In₄ZnAg in #97 was studied in PET-OMAD, quasi-harmonic to first order, at constant pressure, on a structure that the potential relaxed and DFT didn't, where its heat capacity at constant pressure at 300 K by a learned potential equals 160.8 J/(mol K). Within a learned potential, quasi-harmonic to first order, at constant pressure, on a structure that the potential relaxed and DFT didn't, PdLuAs in #189 is found to have a heat capacity at constant pressure at 300 K by a learned potential of 74.1 J/(mol K). RuNbSb in #216 was studied in PET-OMAD, quasi-harmonic to first order, at constant pressure, on a structure that the potential relaxed and DFT didn't, where its heat capacity at constant pressure at 300 K by a learned potential equals 71.4 J/(mol K). Within a learned potential, quasi-harmonic to first order, at constant pressure, on a structure that the potential relaxed and DFT didn't, La2Ir3Ge4 in Cmcm is found to have a heat capacity at constant pressure at 300 K by a learned potential of 216.9 J/(mol K). Within a learned potential, quasi-harmonic to first order, at constant pressure, on a structure that the potential relaxed and DFT didn't, MgNiN in P-6m2 is found to have a heat capacity at constant pressure at 300 K by a learned potential of 58.5 J/(mol K). Within PET-OMAD, quasi-harmonic to first order, at constant pressure (on a structure that the potential relaxed and DFT didn't), AlAuZr in #216 is found to have a heat capacity at constant pressure at 300 K by a learned potential of 70.2 J/(mol K). Within a learned potential, quasi-harmonic to first order, at constant pressure, on a structure that the potential relaxed and DFT didn't, NiSi₃P₄ in #121 is found to have a heat capacity at constant pressure at 300 K by a learned potential of 160.8 J/(mol K). Within a learned potential, quasi-harmonic to first order, at constant pressure, on a structure that the potential relaxed and DFT didn't, Zr₂MnLi₄Br₁₂ in #162 is found to have a heat capacity at constant pressure at 300 K by a learned potential of 484 J/(mol K). Cu₃TlTe₃ in #69 was studied in a learned potential, quasi-harmonic to first order, at constant pressure, on a structure that the potential relaxed and DFT didn't, where its heat capacity at constant pressure at 300 K by a learned potential equals 172.2 J/(mol K). Pd₂Y₂H in #123 was studied in a learned potential, quasi-harmonic to first order, at constant pressure, on a structure that the potential relaxed and DFT didn't, where its heat capacity at constant pressure at 300 K by a learned potential equals 108.0 J/(mol K). Within PET-OMat, quasi-harmonic to first order, at constant pressure (on a structure that the potential relaxed and DFT didn't), AlHo₂Li in #225 is found to have a heat capacity at constant pressure at 300 K by a learned potential of 94.4 J/(mol K). IrSrSi₃ in #107 was studied in PET-OMat, quasi-harmonic to first order, at constant pressure (on a structure that the potential relaxed and DFT didn't), where its heat capacity at constant pressure at 300 K by a learned potential equals 114.5 J/(mol K).